NaLiH4N2 (space group Fdd2); DFT (PBEsol); volume of the unit cell: 585.4 Å³; number of formula units Z: 8
PdNi2Sn4 (space group R-3m); DFT (r2SCAN); conventional cell volume (hexagonal axes): 400.4 Å³; number of formula units Z: 3
ScHf5N3 (space group C2/m); DFT (r2SCAN); cell volume: 553.3 Å³; number of formula units Z: 4
SrPd4Si2 (space group P42/mnm); DFT (r2SCAN); volume of the unit cell: 237.6 Å³; number of formula units Z: 2
LaRu2SiAs (space group I4mm); MS-B86bl; volume of the unit cell (10 atoms): 179.8 Å³; volume per atom: 17.98 Å³
ZrCd3 (space group Pm-3m); DFT (PBEsol); conventional cell volume: 81.77 Å³; number of formula units Z: 1
CaBi2O4 (space group C2/m); r²SCAN+D3(BJ)-ATM; volume of the conventional unit cell: 238.2 Å³; number of formula units Z: 2; volume per atom: 17.02 Å³
NbCo7 (space group Fm-3m); PET-OMat-S (machine-learned potential); volume of the conventional unit cell: 372.2 Å³; number of formula units Z: 4; volume per atom: 11.63 Å³
1T-SnSSe; DFT (LDA); cell volume V: 69.79 Å³; number of formula units Z: 1; volume per atom: 23.26 Å³
La2IrPd (space group P4/mmm); DFT (r2SCAN); unit cell volume: 95.56 Å³; number of atoms in the cell: 4
CsCl-type iron monoaluminide; EAM (force field); volume of the unit cell (Z = 1): 26.91 Å³
Ru3Pd3Al5Sn (space group Cmm2); DFT (PBEsol); volume of the unit cell (Z = 2): 339.9 Å³
Y2ScAg3 (space group P4/mmm); PET-OMAD-S (machine-learned potential); unit cell volume (Z = 1): 130.3 Å³
Rb2O (rubidium(I) oxide) (space group R-3m); vdW-DF3-opt2; volume of the unit cell (hexagonal axes, 18 atoms): 505.6 Å³
Mo2CSi (space group P-6m2); SevenNet-l3i5 (machine-learned potential); volume of the conventional unit cell (Z = 1): 50.91 Å³
TiSe3 (titanium triselenide) (space group P21/m); r²SCAN+D4; unit cell volume: 175.6 Å³; number of atoms in the cell: 8
MgBe3S2Te2 (space group R3m); hybrid DFT (HSE06); cell volume (hexagonal axes, 24 atoms): 489.7 Å³
hcp elemental tantalum; DFT (r2SCAN); unit-cell volume: 37.10 Å³; number of atoms in the cell: 2
Tl2UPuBr8 (space group P2/m); r²SCAN+U; unit cell volume (12 atoms): 478.7 Å³; volume per atom: 39.89 Å³
ZnWMoN4 (space group R3m); DFT (r2SCAN); conventional cell volume (hexagonal axes, 21 atoms): 202.9 Å³
scheelite-type hafnium germanate; LAK; unit cell volume (Z = 4): 253.5 Å³
Cr2FeAl (space group F-43m); DFT (PBEsol) (remark: doubtful); unit cell volume (16 atoms): 183.7 Å³
Ba4PBiS (space group I4mm); DFT (r2SCAN); unit cell volume (14 atoms): 585.1 Å³; volume per atom: 41.79 Å³
Cu3Pt (space group Pm-3m); LAK; unit cell volume (4 atoms): 53.00 Å³